Simulation summary

Within r²SCAN, Hf2ZrTiSi4 (#6) is found to have a ΔHf of -0.86 eV atom⁻¹.

Ag2ZnGeTeS3 (#8) was studied in r²SCAN, where its atomic volume equals 23.4 Å^3/atom.

Within r²SCAN, Y3Cu3Ga8 (#12) is found to have a ΔHf of -0.51 eV atom⁻¹.

Within r²SCAN+rVV10, MgGa2S4 (#166) is found to have a principal EFG component Vzz at the Mg site of -0.113 ×10²¹ V/m², an asymmetry parameter of the electric field gradient at Mg of 0.00, a size of the Mg NMR quadrupolar coupling CQ of 0.546 MHz, a highest Mg NQR frequency of 0.164 MHz, a principal EFG component Vzz at the Ga site of -7.09 ×10²¹ V/m² and an asymmetry parameter of the electric field gradient at Ga of 0.00.

Na2SrMnBr6 (#146) was studied in r²SCAN+U+rVV10, where its ΔHf equals -1.78 eV atom⁻¹.

MgPtCm2O6 (P21/c) was studied in r²SCAN, where its me* equals 2.60 m_0.

Pd5B2 (C2/c) was studied in anisotropic Eliashberg theory in r²SCAN, where its anisotropic Eliashberg Tc (r2SCAN) equals 0.0 K.

Within Meep, on r²SCAN, TiMo3N4 (#42) (remark: a lower bound) is found to have a 365 nm extinction ratio as a wire-grid polarizer of 67.6 dB.

Ge3Si3C2 (#25) (at p = 4.5 GPa) was studied in GFN1-xTB (tight binding), where its wavenumber of the lowest-lying optical phonon at the Brillouin zone centre (negative if imaginary) equals 69.69 cm^-1.

Within r²SCAN shifted to the HSE06 gap, Cs3NaGe4 (#63) is found to have a calculated optical absorption onset relative to Eg of 0.29 eV, a photon energy at which the direct absorption coefficient reaches 10 μm⁻¹ of 2.19 eV, a direct contribution to the absorption coefficient at 589 nm of 3.0 per μm and a η_max of an ideal 0.5 μm thick solar cell (direct transitions only) of 20.7 %.

Ca3Pd4Bi8 (#55) was studied in r²SCAN+rVV10, where its optical dielectric constant (real part, 633 nm) equals -7.4 and its ε2 at 633 nm equals 19.

Within r²SCAN, Fe4Al2C (#141) is found to have a N(EF) of 0.29 per eV per atom.

Within HSE06 with spin–orbit coupling, the GaP/Al0.3125Ga0.6875P interface, coherently strained to (001)-oriented GaP is found to have an electron barrier from GaP into Al0.3125Ga0.6875P of -0.183 eV, a hole barrier from GaP into Al0.3125Ga0.6875P of 0.182 eV, a calculated band gap Eg of GaP of 2.22 eV and a calculated band gap Eg of Al0.3125Ga0.6875P of 2.22 eV.

Within HSE06, Li2TiF6 (#162) is found to have a wavenumber of the lowest-lying optical phonon at the Brillouin zone centre (negative if imaginary) of 179.5 cm^-1.

BaCu4P2 (#166) ((0001) biaxial strain, ε = -2%) was studied in PET-OMat-S (machine-learned potential), where its atomic volume equals 16.4 Å^3/atom.

Within r²SCAN+rVV10, amorphous Zn46Sn23Ge17W14 oxide (remark: a learned potential made the glass) is found to have a material density of 5.89 g/cc.